Simulation summary

tetragonal Sr₂AuSn in No. 123
functional: r²SCAN
reflectance (450 nm): 46 %
reflectance (550 nm): 52 %
reflectance (633 nm): 56 %
reflectance (650 nm): 58 %

amorphous SiO2/largely crystalline HfO2 with an oxide layer of 50% Ce and 50% Gd, at 10.9×10¹⁴ cations/cm²
functional: r²SCAN
remark: a learned potential made the glass; this method failed its lab check
threshold shift: -0.702 V
added thickness: 4.206 Å
energy per cation from its crystalline oxide: 0.173 eV

HfZr6In in P-6m2, Ta substituting for Zr (site 1 of 2), 8.33% Ta
functional: GGA-PBEsol
density of states within about 0.4 eV of the Fermi level: 1.010 states/eV per atom

monoclinic Ba₂Mg₃F₁₀ in No. 12, oxygen substitutional on fluorine (OF), Wyck. 4i, x/a = 0.37, y/b = 0, z/c = 0.26
functional: r²SCAN with HSE06 band edges
transition level above valence band (+1/0): 1.91 eV
transition level below conduction band (+1/0): 7.58 eV
transition level above valence band (0/-1): 4.38 eV
transition level below conduction band (0/-1): 5.10 eV

orthorhombic TlPbI₃ (thallium lead iodide) in No. 63, (001) in-plane biaxial strain of +1.2%
functional: GGA-PBEsol
mean electron mass: 0.33 electron masses

orthorhombic V₂Rh₃Pt₃ in No. 47
functional: r²SCAN
field gradient Vzz (V): -1.62 ×10²¹ V/m²
field gradient's asymmetry (V): 0.75
quadrupole coupling size (V): 2.03 MHz
highest NQR line (V): 0.410 MHz

monoclinic Tl₄OTe in No. 11
functional: r²SCAN+rVV10
volume: 30.2 Å³ per atom

triclinic C₉H₅F₃MoO₃ in No. 1
functional: DFT-LDA
remark: doubtful
mean electron mass: 8.49 electron masses